Simulation summary

Q: What does r2SCAN give for a neutral phosphorus vacancy in NiScP [Pnma] (P-rich)?
A: The unrelaxed formation energy E_f is 4.58 eV and the change in total magnetic moment is 0.0 μB.

Task: estimate the r2SCAN result for a neutral calcium vacancy in Ga₂Pt₂Ca₃ [Pbcm] (8e site (0.36, 0.61, 0.6), under Ca-rich conditions).
Answer: unrelaxed formation energy E_f 2.71 eV and change in total magnetic moment 0.0 μB

Task: estimate the r2SCAN result for a neutral oxygen vacancy in SnTiO₄ [I4₁md] (O-rich growth, Wyckoff site 8b at x = 0, y = 0.19, z = 0.76).
Answer: unrelaxed formation energy E_f 5.00 eV and change in total magnetic moment 0.0 μB

Q: What does r2SCAN+U give for a neutral oxygen vacancy in bilayer Ruddlesden–Popper Ni₂La₃O₇ [Cmcm] (O-rich growth conditions, 4c site at fractional coordinates (0, 0.69, 0.25))?
A: The unrelaxed formation energy E_f is 3.52 eV and the change in total magnetic moment is 2 μB.